First-principles data

According to DFT-r2SCAN, tetragonal YPd2Be2 (No. 139) has a magnetic moment per atom of 0.00 μ_B/atom.
At the DFT-r2SCAN level, orthorhombic YIrAl (No. 62) shows a magnetic moment per atom of 0.00 μ_B/atom.
According to r2SCAN+D3, cubic Cs2PtH6 (No. 225) has a magnetic moment per atom of 0.00 μ_B/atom.
At the DFT-r2SCAN level, MgIr2Al (Fm-3m) shows a magnetic moment per atom of 0.00 μ_B/atom.
According to DFT-PBE, trigonal Pu2MgB2 (No. 164) has a magnetic moment per atom of 0.00 μ_B/atom.
At the DFT-r2SCAN level, hexagonal W4ReP5 (No. 187) shows a magnetic moment per atom of 0.00 μ_B/atom.
At the DFT-PBE level, chalcopyrite Ga0.5Al0.5P shows a magnetic moment per atom of 0.00 μ_B/atom.
According to r2SCAN+rVV10, orthorhombic ordered Cs0.5Li0.5AuS (No. 67) has a magnetic moment per atom of 0.00 μ_B/atom.
According to DFT-r2SCAN, CaTi2Al20 (Fd-3m) has a magnetic moment per atom of 0.00 μ_B/atom.
According to DFT-r2SCAN, cubic TlUO3 (No. 221) has a magnetic moment per atom of 0.00 μ_B/atom.
According to r2SCAN+rVV10, cubic K2LiAlH6 (No. 225) has a magnetic moment per atom of 0.00 μ_B/atom.
At the HSEsol level, Rb2TaO3F (I4mm) shows a magnetic moment per atom of 0.00 μ_B/atom.
At the DFT-r2SCAN level, orthorhombic WCrB2 (No. 38) shows a magnetic moment per atom of 0.00 μ_B/atom.
According to DFT-r2SCAN, YbPtIn (Pnma) has a magnetic moment per atom of 0.00 μ_B/atom.
According to DFT-PBE, Rb3P (P63/mmc) has a magnetic moment per atom of 0.00 μ_B/atom.
At the r2SCAN+U level, CdHfF6 (Fm-3m) shows a magnetic moment per atom of 0.00 μ_B/atom.